Computed values

Calculations on Zr2Se3S [Cm, monoclinic] with DFT-LDA yield a cell volume of 274.1 Å³, a number of formula units Z of 2 and a volume per atom of 22.84 Å³.
With HSE, we obtain for La2PtSe [R-3m, rhombohedral] a cell volume (hexagonal axes) of 342.5 Å³ and a number of atoms in the cell of 12.
With r2SCAN+D3(BJ)-ATM, we obtain for C2H5N11O2 [P-1] a unit cell volume (Z = 2) of 410.8 Å³.
With PET-OMat-S (machine-learned potential), we obtain for SrAg2Y [Fm-3m, cubic] a cell volume of 429.0 Å³ and a number of formula units Z of 4.
Calculations on Gd2CI [R-3m, rhombohedral] with r²SCAN yield a unit-cell volume (hexagonal axes) of 285.2 Å³ and a number of formula units Z of 3.
With PET-OMAD-S (machine-learned potential), we obtain for ordered Mg0.5Cd0.25Zn0.25S [P4mm, tetragonal] a conventional cell volume (8 atoms) of 141.5 Å³.
Calculations on HfCl4 [I41/amd] with GGA-PBEsol yield a cell volume (20 atoms) of 436.1 Å³.
Calculations on CdSbSnI [Pmmn, orthorhombic] with GGA-PBEsol yield a conventional cell volume (8 atoms) of 237.8 Å³.
Calculations on Mg2YSi2 [P4/mmm] with HSE yield a unit cell volume (Z = 1) of 100.4 Å³.
With DFT-LDA, we obtain for NiAl4Pb [P4/mmm, tetragonal] a unit cell volume (Z = 1) of 111.1 Å³ and a volume per atom of 18.51 Å³.
Calculations on SnRu2Se4 [C2/m, monoclinic] with r2SCAN+rVV10 yield a unit cell volume of 567.6 Å³ and a number of formula units Z of 4.
With MACE-MPA-0+D3(BJ) (machine-learned potential), we obtain for hafnium(IV) nitride [I-43d, cubic] a unit-cell volume of 412.8 Å³, a number of formula units Z of 4 and a volume per atom of 14.74 Å³.
Calculations on NbMoCr2C2 [Pm] with r²SCAN yield a unit-cell volume of 68.83 Å³ and a number of formula units Z of 1.
With r²SCAN, we obtain for TiV2O5 [C2/c] a conventional cell volume of 331.8 Å³ and a number of atoms in the cell of 32.
With GGA-PBEsol, we obtain for CaF2-type cobalt disilicide a unit-cell volume of 149.9 Å³ and a number of formula units Z of 4.
With rev-vdW-DF2, we obtain for In2PCl [P-6m2, hexagonal] a unit-cell volume of 270.1 Å³ and a number of atoms in the cell of 8.
With r2SCAN+rVV10, we obtain for MgZnSi2P4 [I-4, tetragonal] a cell volume V of 316.3 Å³ and a number of formula units Z of 2.
With CHGNet 0.3.0 (machine-learned potential), we obtain for Nb2VN3 [Cm, monoclinic] a unit-cell volume (Z = 2) of 123.9 Å³.
Calculations on BaZnPF [P4/nmm, tetragonal] with r²SCAN yield a conventional cell volume of 163.0 Å³ and a number of atoms in the cell of 8.
With PET-OMat-S (machine-learned potential), we obtain for BeHg2S3 [Cmc2_1, orthorhombic] a unit cell volume of 524.2 Å³, a number of atoms in the cell of 24 and a volume per atom of 21.84 Å³.
With PET-OMat-S (machine-learned potential), we obtain for TiTa2W3 [P-3m1, trigonal] a volume of the conventional unit cell (Z = 1) of 100.7 Å³.
With GGA-PBEsol, we obtain for niobium dioxide [Pbcn, orthorhombic] a unit cell volume (Z = 4) of 139.4 Å³.
Calculations on Pb2HfTiO6 [Amm2, orthorhombic] with SevenNet-l3i5 (machine-learned potential) yield a unit cell volume of 278.8 Å³ and a number of formula units Z of 2.
Calculations on Pb2BiTaO6 [C2/m, monoclinic] with GGA-PBEsol yield a unit-cell volume of 297.4 Å³ and a number of atoms in the cell of 20.
Calculations on ZrCo3B [Pm-3m] with r²SCAN yield a cell volume of 56.57 Å³ and a number of formula units Z of 1.
Calculations on CoHf2N2 [I4/mmm, tetragonal] with r²SCAN yield a conventional cell volume of 116.2 Å³ and a number of formula units Z of 2.
With DFT-LDA, we obtain for Mn4Hg3Pd [Im-3m, cubic] a conventional cell volume (16 atoms) of 245.7 Å³ and a volume per atom of 15.36 Å³.
Calculations on HfFeSb [F-43m, cubic] with r²SCAN yield a unit cell volume of 229.6 Å³ and a number of atoms in the cell of 12.
With GGA-PBEsol, we obtain for rutile (titanium dioxide) a unit cell volume of 61.98 Å³, a number of atoms in the cell of 6 and a volume per atom of 10.33 Å³.
Calculations on L10 CoNi with r²SCAN yield a cell volume V of 21.26 Å³ and a number of formula units Z of 1.
Calculations on half-Heusler YPdSb with r2SCAN+rVV10 yield a unit-cell volume (Z = 4) of 280.8 Å³.
Calculations on Mg2Ge2AsP3 [C2] with r²SCAN yield a volume of the unit cell of 362.6 Å³, a number of atoms in the cell of 16 and a volume per atom of 22.66 Å³.